Crystal & Space group & Theory & Result \\
\hline
Li2HfMoO6 & R3 & PET-OMAD-S (machine-learned potential) & cell volume V (hexagonal axes) 316.0 Å³; number of formula units Z 3; volume per atom 10.53 Å³ \\
Cs2Ga2As2O7 & Imm2 & r²SCAN+rVV10 & volume of the unit cell (26 atoms) 502.1 Å³ \\
La2Zn17 & R-3m, No. 166 & r²SCAN & volume of the conventional unit cell (hexagonal axes, Z = 3) 928.0 Å³ \\
Ca2CuZn2P3 & P63/mmc, No. 194 & r²SCAN & conventional cell volume (Z = 2) 299.5 Å³; volume per atom 18.72 Å³ \\
antifluorite Be2C & - & WC & volume of the conventional unit cell (12 atoms) 81.46 Å³; volume per atom 6.789 Å³ \\
Mn3Pt & P-4m2, No. 115 & r²SCAN & unit cell volume (4 atoms) 58.28 Å³ \\
Sc2InGaSe6 & R3, No. 146 & r²SCAN & conventional cell volume (hexagonal axes) 725.6 Å³; number of formula units Z 3 \\
Mg2SiSe4 & I-42m, No. 121 & PBEsol & volume of the unit cell 370.3 Å³; number of atoms in the cell 14 \\
TaW7 & P4/mmm, No. 123 & MS-PBEl & unit-cell volume 127.6 Å³; number of formula units Z 1 \\
Nb3Mo3Al2 & Pmm2, No. 25 & r²SCAN & cell volume (8 atoms) 129.7 Å³ \\
NaAgSeTe2 & C2/c, No. 15 & PET-OMat-S (machine-learned potential) & volume of the unit cell (Z = 4) 624.0 Å³ \\
Ta3Mo13 & Pm-3m, No. 221 & r²SCAN+D3(BJ)-ATM & volume of the unit cell 254.0 Å³; number of formula units Z 1 \\
Hf3SnSe3S5 & Cm & PBE+D3(BJ) & volume of the conventional unit cell (Z = 2) 552.7 Å³; volume per atom 23.03 Å³ \\
NbAs2 & C2/m, No. 12 & PBEsol & volume of the unit cell 212.4 Å³; number of atoms in the cell 12 \\
Ti3NbS8 & P-3m1 & optPBE-vdW & conventional cell volume (Z = 1) 239.4 Å³ \\
SnSi3 & Cm, No. 8 & LDA & unit-cell volume (16 atoms) 359.5 Å³ \\
CaHgO2 & C2/m, No. 12 & LDA & unit cell volume 132.0 Å³; number of formula units Z 2; volume per atom 16.50 Å³ \\
ScLi4Sn & F-43m, No. 216 & SevenNet-0 (machine-learned potential) & unit cell volume (24 atoms) 414.7 Å³ \\
Ba3SrTe4 & Pm-3m, No. 221 & PBEsol & volume of the conventional unit cell 325.0 Å³; number of atoms in the cell 8; volume per atom 40.62 Å³ \\
Ni7Zn & Fm-3m, No. 225 & r²SCAN & unit cell volume 343.7 Å³; number of formula units Z 4; volume per atom 10.74 Å³ \\
CrFe3Rh12 & P4/mmm, No. 123 & r²SCAN & cell volume V (16 atoms) 216.0 Å³; volume per atom 13.50 Å³ \\
CrMn2Ni3P3 & Amm2 & PBEsol & unit-cell volume 198.8 Å³; number of atoms in the cell 18; volume per atom 11.05 Å³ \\
BiSb5Se3Te6 & Cm, No. 8 & PBE+D3(BJ) & unit-cell volume (Z = 2) 901.2 Å³ \\
Ba2CeYTi2N6 & P21, No. 4 & r²SCAN & cell volume (Z = 2) 407.3 Å³ \\
LaSc3Ge4Si4 & C222, No. 21 & PBE & unit-cell volume (24 atoms) 476.3 Å³ \\
face-centered cubic Ir & - & PBE & unit cell volume 58.06 Å³; number of atoms in the cell 4; volume per atom 14.51 Å³ \\
Cs2CaH4 & I4/mmm, No. 139 & HSE06 & volume of the unit cell (Z = 2) 329.8 Å³ \\
K2La4Cu4S9 & C2/m & r²SCAN & cell volume (Z = 2) 912.0 Å³ \\
LaCu2O4 & I41/a, No. 88 & r²SCAN & volume of the conventional unit cell 336.6 Å³; number of formula units Z 4; volume per atom 12.02 Å³ \\
AlIn2Ga2As5 & Cm, No. 8 & HISS & unit cell volume 490.3 Å³; number of atoms in the cell 20 \\
KBPO4F & Cc & r²SCAN & unit cell volume (Z = 4) 411.8 Å³; volume per atom 12.87 Å³ \\
Cd6Zn4Se2TeS7 & Pm, No. 6 & r²SCAN & cell volume V 490.1 Å³; number of formula units Z 1; volume per atom 24.50 Å³ \\